| formula | symmetry | case | functional | remark | result |
|---|---|---|---|---|---|
| ordered Hf0.25Zr0.75S2 | R-3m | T = 300 K | r2SCAN+rVV10 | - | median speed (heat carriers along the best direction) 2.8 km/s; median lifetime (heat carriers along the best direction) 39 ps |
| CdO3Zn2 | Cmc21 | - | LAK | - | electron effective mass 0.16 electron masses |
| Mg2PbSnS4 | Pmm2 | - | SCAN+rVV10 | doubtful: it includes the strain energy of another functional's geometry | formation energy -1.06 eV per atom |
| Na2ZnB6O11 | C2/c | (20-1) surface, ending in half a plane of B over O | r2SCAN meta-GGA | - | surface energy 0.53 J/m² |
| Sc2ZrZn | P4/mmm | - | r2SCAN meta-GGA | - | volume 21.2 Å³ per atom |
| Ga2In2Pd3 | Immm | - | r2SCAN meta-GGA | - | mean Bader charge (Pd) -0.66 e; mean Bader charge (In) 0.59 e; mean Bader charge (Ga) 0.40 e |
| Bi25O38 | P1 | - | r2SCAN meta-GGA | - | shear modulus 28.3 GPa; Young's modulus 68.8 GPa; Poisson ratio 0.22; density 8.81 g/cm³; hydrostatic bulk modulus 40.3 GPa; universal anisotropy index 0.36 |
| Y2ScN3 | P-3m1 | at 600 K | r2SCAN meta-GGA | - | frequency below which heat is carried in 100 nm grains (50%) 149 cm-1; frequency below which heat is carried in 100 nm grains (90%) 376 cm-1 |
| GaSbTe3 | P21/m | - | r2SCAN+rVV10 | - | theoretical layer band gap 0.38 eV; theoretical layer least direct gap 0.60 eV; theoretical layer band gap with spin-orbit coupling 0.34 eV |
| Ti-terminated Ti2GaC(0001) (211 MAX type) covered by TiAl(101) | - | - | r2SCAN+rVV10 | - | work of separation 4.10 J/m²; work of adhesion (at most twice the metal's surface energy) 4.09 J/m²; contact angle 0 degrees; spacing 2.46 Å |
| Mn17Zr2 | Cm | - | r2SCAN meta-GGA | - | magnetic moment 0.00 μB per atom |
| Gd2HfO5 | Cmcm | - | r2SCAN meta-GGA | - | sizes of spin moments (with spin-orbit coupling, Gd) 6.79 μB |